Simulation summary

According to r2SCAN, rhombohedral intermetallic Ta2V3Ga (space group R-3m, No. 166) has a shortest V–V distance of 2.45 Å, a distance between the nearest vanadium and gallium atoms of 2.57 Å and a distance between the nearest tantalum and gallium atoms of 2.88 Å. According to r²SCAN+rVV10, triclinic C24H42As2Cl2Pd (space group P-1, No. 2) has a distance between the nearest carbon and hydrogen atoms of 1.08 Å, a shortest C–C distance of 1.33 Å, a distance between the nearest carbon and arsenic atoms of 1.97 Å and a distance between the nearest palladium and chlorine atoms of 2.32 Å.